BaSrSn₂S₆ in Amm2, #38; LDA; unit cell volume 456.2 Å³; number of atoms in the cell 20
bismuth thioiodide in Pnma, #62; GGA-PBEsol (remark: doubtful: it relaxed to a cell whose proportions differ from the given one's by over 8%); volume of the conventional unit cell (Z = 4) 359.9 Å³